With PBE0, we obtain for a N monovacancy in Si2N2O (disilicon dinitride oxide) [Cmc21] (remark: v_N(+3) can rearrange into a lower defect; v_N can rearrange into a lower defect) a metastable charge-state transition level (3+/2+) referenced to the VBM of 1.27 eV.
With r2SCAN meta-GGA, we obtain for VK2Te3O12 [R-3m] an average Bader charge of K of 0.92 e, an average Bader charge of V of 2.28 e, an average Bader charge of Te of 3.48 e and an average Bader charge of O of -1.21 e.
Calculations on CdRb2O2 [I4/mmm] with PET-OMat-S (machine-learned potential) yield a C44 of 9.24 GPa, a Poisson's ratio νH in the Hill approximation of 0.290, an isotropic aggregate VP of 3.096 km/s, a shear sound speed (polycrystalline) of 1.685 km/s and a θD^el of 189.2 K.
Calculations on the (0001) surface plane of InCa3N3 [P63/m] (slab thickness = 10.0 Å) with PET-MAD-S 1.6 (machine-learned potential) yield an E_surf of 0.62 J/m^2.
With HSE06 hybrid DFT, we obtain for ZrSi2 [Cmcm] (-3% uniaxial strain along [100]) a frequency of the lowest Γ-point optical mode (negative values denote imaginary frequencies) of 155.8 cm⁻¹.
With r2SCAN meta-GGA, we obtain for In3O4F [Cc] a stiffness coefficient c11 of 189 GPa, a stiffness coefficient c12 of 107 GPa, a stiffness coefficient c13 of 110 GPa, a stiffness coefficient c22 of 247 GPa, a stiffness coefficient c23 of 95.5 GPa and a stiffness coefficient c33 of 205 GPa.
With r2SCAN+U, we obtain for Y2VO5 [C2/c] a theoretical density of 4.57 g/cm³ and a ΔE vs. competing phases of 68 meV atom⁻¹.
With DD-RSH-CAM, we obtain for a H interstitial defect in SrB2O4 (strontium metaborate) [Pbcn] a charge-state transition level (+/-) referenced to the VBM of 5.99 eV and a charge-state transition level (+/-) under the CBM of 3.38 eV.
With r2SCAN with HSE06 band edges, we obtain for a S monovacancy in Ag5SbS4 [Cmc21] (position 4a, x/a = 0, y/b = 0.03, z/c = 0.65) (remark: further charges may be stable; From another starting structure this defect rearranged the whole cell, so a lower form exists, its energies are upper limits, and its levels may be wrong) a charge-state transition level (2+/0) referenced to the VBM of 0.34 eV and a charge-state transition level (2+/0) under the CBM of 1.22 eV.
Calculations on ScHfTaO6 [P42nm] (+3% uniaxial strain along [100]) with CAM-B3LYP yield a calculated smallest direct gap of 8.364 eV.
With r2SCAN+rVV10 with HSE06 band edges, we obtain for a Ho dopant on a Mo site in molybdenum trioxide-II a zero-phonon line for hole capture in charge state -1 of 1.99 eV.
Calculations on ordered Zr0.5Ti0.5B2 [P6/mmm] with r2SCAN meta-GGA yield a perceptual lightness L* of 79, a CIELAB a* of -1, a yellowness (b*) of 5 and a chroma C* of 5.
With HSE06 hybrid DFT, we obtain for Pd2P2O7 (palladium pyrophosphate) [C2/c] a clamped-ion dielectric permittivity ε(∞) of 3.52, a refraction index of 1.88, a birefringence Δn of 0.115, a sub-bandgap reflectance of 0.093 and an αe of 15.2 Å³ per formula unit.
With r2SCAN+U, we obtain for 6H-perovskite Ru2FeBa3O9 (at 300 kelvin) a median mean free path of heat-carrying phonons of 27 nm, a median vg of heat-carrying phonons of 2.7 km/s and a median relaxation time τ of the heat carriers of 9.1 ps.
Calculations on ordered InAs0.75P0.25 [P-43m] with r2SCAN + spin-orbit coupling (remark: The undoped crystal's own electrons and holes change the coefficient by 10 μV/K or more up to 10¹⁸ per cm³ at 600 K and up to 10¹⁹ at 900 K, and the second set's often at heavier doping and lower temperature too. Those values, of which some even have their sign reversed, hang on the gap, and on giving electrons and holes the same relaxation time. r2SCAN usually makes a gap too narrow. HSE06 gives these bands a gap of 0.57 eV) yield an undoped electrical conductivity over relaxation time at 300 K of 0.0048 ×10¹⁸ per Ω m s, an undoped electrical conductivity over relaxation time at 600 K of 0.18 ×10¹⁸ per Ω m s and an undoped electrical conductivity over relaxation time at 900 K of 0.71 ×10¹⁸ per Ω m s.
With r2SCAN meta-GGA, we obtain for Mn2LaSiN [Cmcm] (at 300 kelvin) a lattice thermal conductivity κL of 10 W/mK, a lattice thermal conductivity κ_pure of isotopically pure material of 10 W/mK, a lattice thermal conductivity at a crystallite size of 100 nm of 5.9 W/mK, a lattice component of thermal diffusivity of 4.6 mm²/s, a ρc_v of 2.26 MJ/(m³ K) and a heat-capacity-weighted anharmonic phonon linewidth as a percentage of frequency of 0.83.